First-principles data

compound; symmetry; case; method; result; lab value
ZrHfO4; P-4m2; biaxial ε_∥ = -1%, (001) plane; DFT (PBE); computed minimum direct energy gap 4.436 eV; -
RuAgRh2; P3m1; at the lattice parameters of RuAgCu2; DFT (PBEsol); "basal-plane ρ_e-ph at 300 K 11.24 μΩ cm; phonon-induced electrical resistivity in the c direction at 300 K 20.90 μΩ cm; λ 0.419; electron mean free path at 300 K 5.265 nm"; -
Hf2C; P42/mnm; -; r2SCAN meta-GGA; average DOS within approximately ±0.4 eV of the Fermi level 0.492 states/eV per atom; -
Y2GeTe7; Cmm2; -; r2SCAN+D4; formation enthalpy -0.8 eV/atom; -
α-stannous oxide; P4/nmm; nanosheet, 3 ML; DFT-LDA; cleavage energy E_cl 0.6 J m⁻²; -
CsBr2F; P4/mmm; -; r2SCAN+rVV10; formation enthalpy -1.5 eV/atom; -
CrGe2SeS2; Immm; -; DFT (PBEsol); "average DOS within approximately ±0.4 eV of the Fermi level 0.275 states/eV per atom; spin polarisation near the Fermi level 88.99 %; maximum spin magnetic moment on a single atom 3.510 μB"; -
Ca3SnH2; Cmcm; -; r2SCAN, averaged at 300 K; average hole effective mass 0.52 mₑ; -
chalcopyrite CdSnP2; I-42d; -; r2SCAN+rVV10; formation enthalpy -0.2 eV/atom; formation enthalpy -89.8 kJ/mol
Cu4SI2; P-3m1; -; r2SCAN+D4; average volume per atom 21 Å^3/atom; -
rubidium tetraselenotungstate; C2/m; -; DFT (PBE); computed smallest valence-to-conduction band separation at the same k-point 1.64 eV; -
RbBa2Cr2F11; I4/mmm; -; r2SCAN+U+rVV10; "maximum local magnetic moment 2.37 μB; spontaneous magnetization 0.00 T; energy of the lowest non-ferromagnetic order relative to the ferromagnetic state -13 meV per magnetic atom"; -